| Formula | Symmetry | Theory | Calculated gap of one spin [eV] |
|---|---|---|---|
| cubic Fe2La2O7 | Fd-3m | HSE06 | 3.20 |
| LaAg2TeO6 | P21/c | HSE06 | 3.25 |